Simulation summary

r²SCAN predicts that SrLaIr2Ge4 (Amm2) has a Ge 4s PDOS per atom integrated over occupied states of 1.4, an occupied Ge 4s band center relative to the Fermi level of -8.89 eV, a Ge 4p PDOS per atom integrated over occupied states of 2.8 and an occupied Ge 4p band center relative to the Fermi level of -3.20 eV.
HSE06 gives a cerium dopant on a hafnium site in glassy Hf12.5Al25O62.5 (remark: this method failed its lab check; a learned potential made the glass) a site-to-site standard deviation of the ε(+1/0) transition level relative to the valence band maximum of 0.32 eV and a site-to-site standard deviation of the ε(0/-1) transition level relative to the valence band maximum of 0.48 eV.
r2SCAN+U predicts that ZnV3O7 (No. 62) has a stiffness matrix element C11 of 107 GPa, a stiffness matrix element C12 of 55.1 GPa, a stiffness matrix element C13 of 38.4 GPa, a stiffness matrix element C22 of 246 GPa, a stiffness matrix element C23 of 35.8 GPa and a stiffness matrix element C33 of 154 GPa.
r2SCAN+rVV10 predicts that AcMg3Bi3 (R-3) has an electric field gradient Vzz at Ac of -1.56 ×10²¹ V/m², a quadrupole asymmetry parameter for actinium of 0.00, an electric field gradient Vzz at Mg of -0.37 ×10²¹ V/m², a quadrupole asymmetry parameter for magnesium of 0.13, a Mg quadrupolar coupling magnitude of 1.78 MHz and a highest-frequency Mg NQR line of 0.532 MHz.
HSE06 gives Sn2Ge2Te5Se3 (No. 1) (remark: doubtful: it includes the strain energy of another functional's geometry) an enthalpy of formation of -0.15 eV/atom.
r2SCAN+D3(BJ) predicts that TaSn3S8 (No. 164) has a unit cell dimension a of 3.587 Å, a lattice constant c of 23.73 Å, a volumetric mass density of 4.985 g/cc and an average nearest-neighbor distance of 2.540 Å.
r2SCAN+rVV10 predicts that C22H28Br2N4O2PdS2 (No. 2) has an avg. Bader vol. (Br) of 36.3 Å^3.
LDA gives a sheet of SnSSe (No. 10) (2 layers thick) a surface electron affinity χ of 5.35 eV.
r²SCAN predicts that AgMg2GaS4 (No. 121) has a phonon free energy Fph(50 K) of 41 meV per atom, a phonon free energy Fph(100 K) of 37 meV per atom, a phonon free energy Fph(200 K) of 21 meV per atom, a phonon free energy Fph(298 K) of -5 meV per atom, a phonon free energy Fph(600 K) of -126 meV per atom and a phonon free energy Fph(1000 K) of -345 meV per atom.
HSE06+D3 gives GeSbSe (No. 52) an enthalpy of formation of -0.12 eV/atom.
LDA predicts that FeOI (P2/c) has a theoretical electronic band gap of 0.00 eV.
r²SCAN gives YCuOS (No. 59) a theoretical electronic band gap of 1.66 eV.
r²SCAN gives LaAcCuO4 (I4mm) a mean combined spin moment of each Cu atom and the polarization it induces of 0.64 μ_B.
r²SCAN gives Sr5Si3F (No. 140) a partial DOS of Sr 4d states at EF per eV and Sr atom of 0.29, a partial DOS of Si 3p states at EF per eV and Si atom of 0.75 and a partial DOS of F 2p states at EF per eV and F atom of 0.009.
r2SCAN+rVV10 predicts that the 119Sn Mössbauer spectrum of Cs4PbSn3Cl12 (No. 229) has a Sn isomer shift δ (vs. CaSnO3 or SnO2) of 4.21 mm/s, a Mössbauer quadrupole splitting of tin of -0.01 mm/s, an electric field gradient Vzz at Sn of 0.094 ×10²¹ V/m² and a quadrupole asymmetry parameter for tin of 0.00.
vdW-DF gives AsS2 (No. 12) a me* of 0.56 m0.